Simulation summary

| crystal | symmetry | functional | result |
|---|---|---|---|
| Ca2Cu15Ga2 | R-3m | r2SCAN meta-GGA | unit cell volume (hexagonal axes, 57 atoms) 789.4 Å³ |
| hexagonal Ti<sub>2</sub>ScN | P6<sub>3</sub>/mmc | MACE-MPA-0 (machine-learned potential) | unit cell volume 119.7 Å³; number of formula units Z 2 |